Simulation summary

BaCaO₈Sn₃ (space group #8); MACE-MPA-0+D3(BJ) (machine-learned potential); lowest zone-center optical phonon frequency (negative if imaginary) 95.45 1/cm
Cu₂NiSc₄Zn (space group #166); r2SCAN; Vzz at the Ni nucleus 1.02 ×10²¹ V/m²; Ni-site field-gradient asymmetry parameter 0.00; Ni NQCC (absolute value) 4.01 MHz; highest nuclear quadrupole resonance frequency of nickel 2.00 MHz; Vzz at the Cu nucleus 0.08 ×10²¹ V/m²; Cu-site field-gradient asymmetry parameter 0.00
Ba2UAs3 (space group C2/m); r2SCAN+rVV10; energy offset ΔE to the next same-spin valence band 0.00 eV
cubic strontium fluoride (111)/α-SrBr₂(110); r2SCAN+rVV10; work of separation W_sep 0.443 J/m^2; shortest nearest-neighbor distance across the interface 2.34 Å; potential step due to the interface dipole -1.11 eV
Sm3Au3Sb4 (space group I-43d); r2SCANh; mass density 10.21 g/cm³; formation energy ΔEcp relative to the most competing phases -61 meV/atom
CuMnO₆Te (space group #7), temperature: 300; HSE06 (remark: without scattering by spins); largest eigenvalue of the κl tensor at 300 K (HSE06 + BTE) 16.02 W/mK; average isotopically pure lattice thermal conductivity at 300 K (BTE, HSE06) 13.11 W/mK; phonon thermal conductivity along a at 300 K from the BTE with HSE06 force constants 12.47 W/mK; lattice contribution to the thermal conductivity along b at 300 K (Boltzmann transport, HSE06 hybrid functional) 10.70 W/mK; HSE06 κph(300 K) along the crystallographic c axis from the Peierls–Boltzmann equation 15.64 W/mK
Ag2CdTiS2Se2 (space group Fmm2); HSE06; theoretical band gap 1.46 eV
CaO₆OsRa₂ (space group #225); r2SCAN; E_form -2.48 eV atom⁻¹